{"compound": "Mo2BGa", "space_group": "P63/mmc", "method": "PET-OMat-S (machine-learned potential)", "cell volume [Å³]": 110.2, "number of atoms in the cell": 8}